{"compound": "full-Heusler AlFe2Nb", "space_group": "Fm-3m, cubic", "system": "electrons in the conduction band", "method": "r2SCAN + SOC", "remark": "The undoped crystal's own electrons and holes change the coefficient by 10 μV/K or more up to 10¹⁹ per cm³ at 600 K and up to 10²⁰ at 900 K, and the second set's often at heavier doping and lower temperature too. Those values, of which some even have their sign reversed, hang on the gap, and on giving electrons and holes the same relaxation time", "(PF/τ)_max (300 K) [×10¹⁰ W/(m K² s)]": 49, "(PF/τ)_max (600 K) [×10¹⁰ W/(m K² s)]": 91, "(PF/τ)_max (900 K) [×10¹⁰ W/(m K² s)]": 110}
{"compound": "BiPSn", "space_group": "C2/m, monoclinic", "method": "r2SCAN+rVV10", "remark": "metallic, and in good metals electrons carry most of the heat", "B/G ratio": 3.11, "longitudinal wave speed cL [km/s]": 3.20, "S-wave velocity VS [km/s]": 1.52, "mean acoustic wave velocity [km/s]": 1.71, "Debye characteristic temperature [K]": 170, "minimum lattice thermal conductivity [W m-1 K-1]": 0.39}
{"compound": "monoclinic CuAl(10-1)/rhombohedral RbHoO2(10-14)", "method": "r2SCAN+rVV10", "remark": "this method failed a lab check: work of separation", "W_sep [J m-2]": 1.16}
{"compound": "K2Cu2ThS4", "space_group": "C2/m", "system": "holes", "method": "HSE06 + SOC", "Seebeck coefficient at 900 K and a carrier concentration of 1e+18 cm⁻³ [μV K⁻¹]": 694, "Seebeck coefficient at 900 K and a carrier concentration of 1e+19 cm⁻³ [μV K⁻¹]": 495, "Seebeck coefficient at 900 K and a carrier concentration of 1e+20 cm⁻³ [μV K⁻¹]": 297, "Seebeck coefficient at 900 K and a carrier concentration of 1e+21 cm⁻³ [μV K⁻¹]": 105}